DFT results

With DFT (r2SCAN), we obtain for a neutral missing silicon atom in tetragonal Ga2MgSiN4 (I-42m) (Si-rich conditions) (remark: ends as another defect, in which one N atom has moved into the empty site) a formation energy of 10.40 eV.
Calculations on Li4Mg2HgGa (P-4m2) with DFT (r2SCAN) yield a colour CIELAB (L*) of 66, a colour CIELAB (a*) of 18, a colour CIELAB (b*) of -27 and a colour CIELAB (C*) of 33.
Calculations on tetragonal Sn2Co2La (P4/nmm) with DFT (r2SCAN) yield a states at the Fermi level of 0.63 per eV per atom.
With DFT (r2SCAN), we obtain for orthorhombic SnPd3Ti (Cmcm) a wavelength (dip in reflectance) of 540 nm and a reflectance (dip in reflectance) of 49 %.
With r2SCAN+rVV10, we obtain for Cs4K2BiP (P-6m2) an energy above hull of 25 meV/atom, a cohesive energy of 1.81 eV/atom, a density of 3.82 g/cm³ and a formation energy with spin-orbit coupling of -0.428 eV/atom.
Calculations on trigonal ordered W0.75Mo0.25Te1.5Se0.5 (P3m1) with r2SCAN+rVV10 yield an energy above hull of 42 meV/atom, a cohesive energy of 4.55 eV/atom, a density of 8.94 g/cm³ and a formation energy with spin-orbit coupling of -0.222 eV/atom.
Calculations on a manganese-for-platinum substitution in cubic AlPt3 (Pm-3m) (1 out of 24) with DFT (PBEsol) yield a density of states within about 0.4 eV of the Fermi level of 0.529 states/eV per atom, a spin polarisation near the Fermi level of 10.57 %, a net spin moment of the cell of 4.036 μB and a largest spin moment on one atom of 3.520 μB.
With DFT (r2SCAN), we obtain for hexagonal Sn2CeLaNa2 (P-6m2) a volume of 30.2 Å³ per atom.
With DFT (PBEsol), we obtain for Ruddlesden–Popper Ti2Sr3O7 (+2.25% shear, axes [100] and [001]) (remark: without LO-TO splitting) a highest zone-center phonon frequency of 682 cm⁻¹.
Calculations on migration of the selenium interstitial in 3R-MoSe2 (path: the easiest) with HSE06 on a learned potential's paths yield a migration barrier of 1.13 eV.
With HSE06 + SOC, we obtain for Si0.34375Ge0.53125Sn0.125/Ge on Ge(110) an electron barrier from the first layer into the second of 0.057 eV, a hole barrier from the first layer into the second of -0.095 eV, a calculated first layer's gap of 0.754 eV and a calculated second layer's gap of 0.716 eV.
Calculations on trigonal RhLa2Ge6 (P-3m1) with DFT (r2SCAN) yield a reflectance (450 nm) of 59 %, a reflectance (550 nm) of 62 %, a reflectance (633 nm) of 61 % and a reflectance (650 nm) of 62 %.
Calculations on tetragonal Bi2CaO6 (P42/mnm) with r2SCAN + SOC (remark: The undoped crystal's own electrons and holes change the coefficient by 10 μV/K or more up to 10¹⁹ per cm³ at 300 K, up to 10²⁰ at 600 K and up to 10²¹ at 900 K, and the second set's often at heavier doping and lower temperature too. Those values, of which some even have their sign reversed, hang on the gap, and on giving electrons and holes the same relaxation time. r2SCAN usually makes a gap too narrow. HSE06 gives these bands a gap of 0.99 eV) yield a undoped Seebeck coefficient with scattering by density of states (300 K) of -232 μV/K, a undoped Seebeck coefficient with scattering by density of states (600 K) of -147 μV/K and a undoped Seebeck coefficient with scattering by density of states (900 K) of -118 μV/K.
With r2SCAN with HSE06 band edges, we obtain for antisite barium on the zinc sublattice in trigonal Nb2ZnBa3O9 (P-3m1) a transition level above valence band (+2/0) of 1.50 eV and a transition level below conduction band (+2/0) of 2.86 eV.
Calculations on orthorhombic Ti2HfN (Cmmm) with DFT (r2SCAN) yield a mean on site force constant (Hf) of 181 N/m, a mean on site force constant (Ti) of 227 N/m and a mean on site force constant (N) of 237 N/m.
With DFT (r2SCAN), we obtain for F on O's site next to F on O's site in θ-Al2O3 (C2/m) a binding energy (positive if they attract) (F_O(+1) + F_O(+1) → F_O–F_O(+2)) of -0.40 eV, a binding energy (positive if they attract) (F_O(-1) + F_O(+1) → F_O–F_O(0)) of 1.19 eV, a binding energy (positive if they attract) (F_O(-1) + F_O(0) → F_O–F_O(-1)) of 1.36 eV and a binding energy (positive if they attract) (F_O(-1) + F_O(-1) → F_O–F_O(-2)) of 0.76 eV.